Computed values

WS1.879Te0.121 (R3m), random alloy | hybrid DFT (HSE06) | theoretical band-gap energy (incl. SOC): 1.48 eV | lowest direct bandgap Eg^dir at the computed k-points: 2.22 eV | theoretical band-gap bowing: -0.22 eV
MoFr3S4 (Pmmn, no. 59) | r2SCAN+rVV10 | theoretical band-gap energy (incl. SOC): 0.00 eV
ReBiO4 (Cmcm, no. 63) | hybrid DFT (HSE06) | theoretical band-gap energy (incl. SOC): 0.00 eV
MgPtAl4 (Cmcm) | DFT (r2SCAN) | theoretical band-gap energy (incl. SOC): 0.00 eV